## HfCo2Au [P4/mmm]
BLYP results
magnetic moment per formula unit: 0.87 μB

## RaAc2O4 [Cmcm]
HSE06 results
magnetic moment per formula unit: 0.00 μB

## TiO(SO4) [Pnma]
HSEsol results
magnetic moment per formula unit: 0.00 μB

## Rb3Li2ScF9 [P-3m1]
r2SCAN results
magnetic moment per formula unit: 1.00 μB